First-principles data

We ran r²SCAN on ScHfAu (P4mm) and found that its unscreened plasma frequency is 3.26 eV, its Fermi velocity v$_F$ (rms) is 3.58 ×10⁵ m/s, its product of resistivity and mean free path is 18.0 ×10⁻¹⁶ Ω m², its min. plasma freq. is 1.40 eV, its maximum Drude plasma frequency is 3.87 eV and its electrical resistivity times electron mean free path (ρ·λ) for transport along the best axis is 13.0 ×10⁻¹⁶ Ω m².